Calculated properties

Within r2SCAN+rVV10, MgTe(11-20) grown on La3TaO7(100) is found to have an interface separation energy of 1.25 J/m², a minimum interfacial distance of 1.90 Å and an interface dipole potential of 3.65 eV.
Within r2SCAN+rVV10, LaYO3(110) grown on BiTaO4(010) is found to have an interface separation energy of 1.15 J/m², a minimum interfacial distance of 2.17 Å and an interface dipole potential of -0.83 eV.
Within r2SCAN+rVV10, the Ti(0001)/rhombohedral oxyfluoride-structured YOF(0001) interface (remark: this method failed a lab check: a work of adhesion's change between two substrates) is found to have a work of interfacial separation per unit area of 1.03 J/m², an adhesion work (no more than twice the surface energy of the metal) of 1.03 J/m² and a wetting angle of 125 degrees.
Within r2SCAN+rVV10, K2Se3(010) grown on XeIF7(001) is found to have an interface separation energy of 1.09 J/m², a minimum interfacial distance of 2.52 Å and an interface dipole potential of -5.07 eV.